HfCuGaAl (Pmmm) by DFT (PBEsol) -> unit cell volume 61.94 Å³, number of formula units Z 1, volume per atom 15.48 Å³
TiO2 (P2/m) by r2SCAN meta-GGA -> unit cell volume (69 atoms) 751.4 Å³
C2H6O2 (P212121) by r2SCAN+rVV10 -> cell volume V 294.8 Å³, number of atoms in the cell 40, volume per atom 7.370 Å³
Ca2RuO4 (I4/mmm) by DFT (PBE) -> unit cell volume (14 atoms) 178.7 Å³
KGaOS (Pmm2) by DFT (PBEsol) -> unit cell volume 80.88 Å³, number of atoms in the cell 4, volume per atom 20.22 Å³
rock-salt NaBr by r2SCAN meta-GGA -> volume of the unit cell 210.4 Å³, number of atoms in the cell 8
CsLiSO4 (Pnma) by HSEsol -> volume of the conventional unit cell 443.8 Å³, number of formula units Z 4
La8AsP3Te4 (R-3m) by r2SCAN+rVV10 -> unit cell volume (hexagonal axes, 48 atoms) 1476 Å³, volume per atom 30.75 Å³
InS (P6_3/mmc) by PET-OMat-S+D3(BJ) (machine-learned potential) -> cell volume (Z = 4) 210.6 Å³
LiCe2ZnIn2 (P-6m2) by PET-OMat-S (machine-learned potential) -> conventional cell volume 141.9 Å³, number of formula units Z 1, volume per atom 23.66 Å³
ZnGeO3 (P-1) by MACE-MPA-0 (machine-learned potential) -> cell volume 145.7 Å³, number of atoms in the cell 10
V3Nb2C5 (I4/mmm) by r2SCAN meta-GGA -> conventional cell volume 202.2 Å³, number of atoms in the cell 20
Cu2Ni2AgAuIn4 (Cm) by DFT (PBEsol) -> volume of the unit cell 341.8 Å³, number of atoms in the cell 20, volume per atom 17.09 Å³
BaHfBi2 (R-3m) by DFT (PBEsol) -> unit-cell volume (hexagonal axes) 393.9 Å³, number of atoms in the cell 12
PbHgTe2 (P3m1) by PBE+D3 -> cell volume 163.8 Å³, number of formula units Z 1
KYSeS (C2/m) by PET-OMat-S (machine-learned potential) -> volume of the conventional unit cell 451.3 Å³, number of atoms in the cell 16
H2InI2Br3 (P1) by r2SCAN+D3(BJ) -> cell volume V 257.1 Å³, number of formula units Z 1
CuRuRhNi (F-43m) by PET-OMat-S (machine-learned potential) -> unit cell volume (Z = 4) 206.8 Å³
Rh by DFT-LDA -> unit cell volume 53.11 Å³, number of atoms in the cell 4, volume per atom 13.28 Å³
Fr3(B12H12)I (R-3m) by r2SCAN meta-GGA -> volume of the unit cell (hexagonal axes, Z = 3) 1254 Å³
LaPdP (P6_3/mmc) by r2SCAN meta-GGA -> unit-cell volume (Z = 2) 126.8 Å³
thortveitite (Sc2Si2O7) (C2/m) by MACE-MPA-0 (machine-learned potential) -> unit-cell volume (Z = 2) 261.1 Å³
GeSnS2 (C2/m) by PET-OMat-S (machine-learned potential) -> unit cell volume 364.5 Å³, number of formula units Z 4
MgCd2ZnTe2S2 (P1) by PET-OMat-S (machine-learned potential) -> cell volume V 227.7 Å³, number of formula units Z 1
K2ZrSnTe4 (P2/c) by r2SCAN+rVV10 -> conventional cell volume (16 atoms) 543.8 Å³, volume per atom 33.99 Å³
Sn2SbTe (P4/mmm) by DFT (PBEsol) -> volume of the conventional unit cell 117.5 Å³, number of formula units Z 1, volume per atom 29.38 Å³
TaNbTe8 (P422) by r2SCAN meta-GGA -> unit cell volume 303.7 Å³, number of formula units Z 1, volume per atom 30.37 Å³
AgAlSSe (Cc) by HSE06 hybrid DFT -> unit-cell volume (16 atoms) 367.3 Å³
MgClF (P4/nmm) by rev-vdW-DF2 -> unit cell volume (6 atoms) 91.92 Å³, volume per atom 15.32 Å³
VPt3Zn2 (P4/mmm) by r2SCAN+SOC -> unit cell volume 84.64 Å³, number of atoms in the cell 6
Na2ZnCl4 (Cmmm) by r2SCAN meta-GGA -> unit cell volume (14 atoms) 331.0 Å³, volume per atom 23.64 Å³
ZrPtCuAl (F-43m) by DFT-LDA -> volume of the unit cell (Z = 4) 244.1 Å³